DFT results

Task: estimate the r²SCAN result for RhSn4Zn [#140].
Answer: mean Bader basin volume (Rh) 19.6 Å³, mean Bader basin volume (Zn) 15.6 Å³ and mean Bader basin volume (Sn) 23.5 Å³

Q: What does r2SCAN+U give for Fe2(SeO4)3 [R-3]?
A: The mean Bader basin volume (Fe) is 7.5 Å³, the mean Bader basin volume (Se) is 8.1 Å³ and the mean Bader basin volume (O) is 16.0 Å³.

Task: estimate the r²SCAN result for Na3Sm2YS6 [C2/m].
Answer: mean Bader basin volume (Na) 9.4 Å³, mean Bader basin volume (Sm) 17.6 Å³, mean Bader basin volume (Y) 14.4 Å³ and mean Bader basin volume (S) 33.7 Å³

Task: estimate the r²SCAN result for YbNiAl2 [Cmcm].
Answer: mean Bader basin volume (Yb) 16.4 Å³, mean Bader basin volume (Ni) 26.3 Å³ and mean Bader basin volume (Al) 13.8 Å³